Computed values

sodium iridium boride (Na₃IrB) (P4/nmm, tetragonal)
functional: r²SCAN
total spin moment per formula unit: 0.00 μB

lithium rhodium phosphide (LiRh₂P) (Fm3̄m, cubic)
functional: r²SCAN
total magnetic moment per formula unit: 0.00 μB

strontium hafnium manganese oxide (Sr₃HfMn₂O₉) (P4/mmm, tetragonal)
functional: LDA
remark: not the ground state
magnetic moment: 6.00 μB/formula unit

iron(III) oxyfluoride (FeOF) (P6₃/mmc, hexagonal)
functional: r2SCAN+U
net magnetic moment: 0.00 μB per formula unit

rubidium vanadium fluoride (Rb₃VF₅) (P4/mmm, tetragonal)
functional: r2SCAN+U
magnetic moment per formula unit: 0.00 μB

intermetallic RbNa₂Au₂ (I4/mmm, tetragonal)
functional: r²SCAN
total spin moment: 0.00 μB per formula unit

strontium gadolinium copper oxide (Sr₂GdCu₃O₇) (Pmmm, orthorhombic)
functional: r2SCAN+U
magnetic moment: 0.00 μB per formula unit

orthorhombic perovskite calcium ruthenium trioxide
functional: HSEsol
total magnetic moment: 2.0 μB per formula unit

Fe₂OCl₄ (C2/m, monoclinic)
functional: r2SCAN+U
total magnetic moment per formula unit: 0.00 μB

intermetallic Zr₄TiAl₃ (Pmma, orthorhombic)
functional: r²SCAN
total spin moment per formula unit: 0.00 μB

intermetallic Ca₄GdBi₃ (P3̄1m, trigonal)
functional: r²SCAN
total spin moment: 0.26 μB per formula unit

cadmium indium antimonide (Cd₂InSb₅) (C2/m, monoclinic)
functional: r2SCAN+rVV10
total magnetic moment per formula unit: 0.00 μB

indium molybdenum oxide (InMo₃O₆) (P1, triclinic)
functional: r²SCAN
total magnetic moment: 0.00 μB per formula unit

Ti₂AlO₅F (I4/m, tetragonal)
functional: r²SCAN
net magnetic moment: 0.00 μB per formula unit

titanium vanadium oxide (Ti₂VO₅) (Cc, monoclinic)
functional: r2SCAN+U
total magnetic moment per formula unit: 0.00 μB

Li2Th3Si3H (P-62m)
functional: r²SCAN
total spin moment per formula unit: 1.08 μB

Zn₂AsN₃ (Cmc2₁, orthorhombic)
functional: r2SCAN+rVV10
total spin moment: 0.00 μB/formula unit

LiMg2BC2 (P42/mnm)
functional: GGA-PBE
total spin moment: 0.00 μB/formula unit

intermetallic MoRh₂Cu (I4̄m2, tetragonal)
functional: r²SCAN
net magnetic moment: 0.00 μB per formula unit

HfMo3S5Te3 (P3m1)
functional: HSE06+D3(BJ)
remark: another spin order may be lower
magnetic moment: 0.85 μB per formula unit

cesium potassium silver chloride (Cs₂KAgCl₆) (Fm3̄m, cubic)
functional: r²SCAN
magnetic moment per formula unit: 0.00 μB

CoPa2S6 (P21/c)
functional: r²SCAN
net moment: 1.00 μB/formula unit

bismuth cobalt gallium sulfide (Bi₇CoGa₁₆S₃₂) (I4, tetragonal)
functional: r²SCAN
magnetic moment per formula unit: 2.00 μB

Fe6CoNi5 (P4/mmm)
functional: GGA-PBEsol
remark: another spin order may be lower
total spin moment per formula unit: 19.86 μB

barium nickel oxide (Ba₆Ni₅O₁₅) (R32, rhombohedral)
functional: r²SCAN
total spin moment per formula unit: 2.00 μB

lutetium scandium arsenide (LuScAs₂) (P4̄m2, tetragonal)
functional: r²SCAN
magnetic moment: 0.00 μB/formula unit

lead molybdenum fluoride (PbMoF₆) (R3̄, rhombohedral)
functional: vdW-DF-C09
magnetic moment per formula unit: 2.0 μB

tungsten(IV) chloride (WCl₄) (C2/m, monoclinic)
functional: r2SCAN+rVV10
magnetic moment: 0.00 μB per formula unit

intermetallic Sr₂Zn₃ (Cmcm, orthorhombic)
functional: r²SCAN
magnetic moment: 0.00 μB/formula unit

samarium ruthenium germanide (SmRu₂Ge₂) (I4/mmm, tetragonal)
functional: r²SCAN
remark: other calculations of this phase find no net moment
net magnetic moment: 5.70 μB/formula unit

magnesium iron oxide (Mg₂FeO₃) (P1̄, triclinic)
functional: r2SCAN+U
net magnetic moment: 0.00 μB per formula unit

W5Re24 (I-43m)
functional: r²SCAN
magnetic moment: 0.00 μB/formula unit